Computed values

* LiZnTiVN4 (space group Pc): Meep, on r2SCAN with the gap of HSE06 248 nm extinction ratio as a wire-grid polarizer 48.1 dB, TM transmittance of the wire-grid polarizer at 248 nm 42 %
* Zr6ZnBi2 (space group P-62m, no. 189): Meep, on r2SCAN 248 nm extinction ratio as a wire-grid polarizer 28.9 dB, TM transmittance of the wire-grid polarizer at 248 nm 45 %
* Sb8Se3 (space group R-3m, no. 166): Meep, on r2SCAN+D4 248 nm extinction ratio as a wire-grid polarizer 19.1 dB, TM transmittance of the wire-grid polarizer at 248 nm 48 %